Calculated properties

r2SCAN+rVV10 with dielectric-dependent hybrid r2SCAN band edges gives cubic GaAs (110) on top of tetragonal InGaP₂ (100) [zincblende (110)] (remark: not checked against measurements) a valence offset (film less substrate) of 0.38 eV and a conduction offset (film less substrate) of -0.17 eV. As measured, the interface of GaAs with In0.5Ga0.5P has a conduction band offset of 0.19 eV (In0.5Ga0.5P's edge is the higher). As measured, the interface of In0.5Ga0.5P with GaAs has a valence band offset of 0.24 eV (in size, capacitance profiling).
r2SCAN+rVV10 with HSE06 band edges gives antiferroelectric PbZrO₃ (001) on top of tetragonal AgLaOS (001) a valence offset (film less substrate) of -0.48 eV.